First-principles data

compound & symmetry & case & theory & remark & result \\
\hline
L12 SnPt$_{3}$ & - & +2% uniaxial strain along [111] & AM05 & - & DOS within ~0.2 eV of E$_{F}$ 0.308 states/eV per atom; mean magnitude of the group velocity on the Fermi surface 3.043 10⁵ m/s; total energy per atom referenced to zero strain 4.016 meV per atom; uniaxial normal stress (compression negative) 4.194 GPa \\
Pm-3m VIr3(100) on Fd-3m Ca2Ta2O7(100) & - & - & r2SCAN+rVV10 with HSE06 band edges & this method failed a lab check: a barrier's change between two metals on one substrate & n-type Schottky barrier 1.89 eV; p-type Schottky barrier 1.83 eV \\
rhombohedral InCdSbSe & R3m & p-type carriers & HSE06 + spin-orbit coupling & - & S (300 K, doping 1e+18 cm⁻³) 311 uV/K; S (300 K, doping 1e+19 cm⁻³) 145 uV/K; S (300 K, doping 1e+20 cm⁻³) 55 uV/K \\
orthorhombic Li$_{2}$KBO$_{3}$ & Pnma & - & r2SCAN shifted to the HSE06 gap & - & refractive index n$_{a}$ at 589 nm 1.55; index of refraction along b at a wavelength of 589 nm 1.58; refractive index for 589 nm light polarised parallel to the c-axis 1.56 \\
Cs2Pb(CO3)2 & R-3m & - & r2SCAN & - & E_above_hull 31 meV per atom; cohesive energy per atom 5.00 eV per atom; mass density 5.07 g/cc; energy of formation including the spin-orbit interaction -1.652 eV per atom \\
La3Tl2Sn5 & Cmmm & - & r2SCAN & - & calculated bandgap 0.00 eV \\
orthorhombic ordered Sn$_{0.25}$Ge$_{0.75}$Te & Pmmm & (001) facet, outermost layer GeTe, subsurface GeTe and GeTe and, on the other side, outermost layer SnTe, subsurface GeTe & r2SCAN+rVV10 & - & surface energy γ̄ (mean of top and bottom surfaces) 0.46 J/m²; isotropic part of the mean tensile surface stress 0.6 N/m \\
C8H20F6N4O6PRh2 & P-1 & - & r2SCAN+rVV10 & - & conduction-band effective mass 34.00 mₑ \\